Calculated properties

r²SCAN gives primitive tetragonal Rh<sub>4</sub>YB<sub>4</sub> a bulk modulus B<sub>0</sub> of 243 GPa.

r²SCAN gives AlNbPt<sub>2</sub> (P4/mmm) a bulk modulus B<sub>0</sub> of 228 GPa.